Formula, Symmetry, Theory, Result
AlBiS, Cmc2_1, MACE-MPA-0 (machine-learned potential), volume of the conventional unit cell (12 atoms) 336.4 Å³
Cs3BiS3, P2_13, r2SCAN+rVV10, unit cell volume (28 atoms) 1068 Å³
AuGe, P6_3/mmc, r2SCAN, cell volume 78.56 Å³; number of formula units Z 2
SrO, P-3m1, revTPSS, volume of the unit cell 240.9 Å³; number of formula units Z 7; volume per atom 17.21 Å³
Zn2NiCu, P4/mmm, PBEsol, unit-cell volume 47.60 Å³; number of atoms in the cell 4
Mg2CuInS4, I-42m, PBEsol, cell volume (16 atoms) 346.0 Å³; volume per atom 21.62 Å³
ScNb2B6, P6/mmm, BEEF-vdW, volume of the unit cell 84.38 Å³; number of atoms in the cell 9
Bi2S2Se, Immm, PBEsol, unit-cell volume (Z = 2) 294.1 Å³
BiInWSe5, P2_1/c, r2SCAN+rVV10, unit cell volume (64 atoms) 1630 Å³
MgFeZn8O10, P1, PBE+U, cell volume V (20 atoms) 249.6 Å³; volume per atom 12.48 Å³
ScCl3, R-3, r2SCAN0, unit cell volume (hexagonal axes) 655.2 Å³; number of formula units Z 6
LuIr3Be2, P6/mmm, PBE, conventional cell volume (6 atoms) 86.28 Å³
TiVFe2, P4/mmm, PET-OMat-S (machine-learned potential), cell volume (Z = 1) 49.54 Å³; volume per atom 12.38 Å³
Hg5Se2Te3, R3m, LDA, volume of the conventional unit cell (hexagonal axes) 946.9 Å³; number of formula units Z 3
Ga6Ge2SiS3, P3m1, r2SCAN, cell volume 267.6 Å³; number of formula units Z 1; volume per atom 22.30 Å³
Sr3YAg4, P4/mmm, r2SCAN, unit cell volume (8 atoms) 224.2 Å³
Cu2BeSiTe4, I-4, r2SCAN, conventional cell volume (Z = 2) 400.6 Å³
Tl6SePo2, C2/m, PBEsol, volume of the unit cell 634.2 Å³; number of formula units Z 2
Ge2Sb2Te5, P1, PET-OMAD-S (machine-learned potential), conventional cell volume (Z = 1) 268.7 Å³
TaNbPdS6, Cm, HSE06+D3(BJ), unit-cell volume 325.5 Å³; number of atoms in the cell 18; volume per atom 18.09 Å³
RbY(TeO3)2, Pnma, HSEsol, conventional cell volume (40 atoms) 705.2 Å³
ThMnBiN, P4/nmm, r2SCAN+rVV10, volume of the unit cell (8 atoms) 174.6 Å³
Na2AgPdF6, P1, r2SCAN, unit cell volume 141.6 Å³; number of atoms in the cell 10
TaSi4C5, P3m1, PBEsol, unit cell volume (Z = 1) 110.9 Å³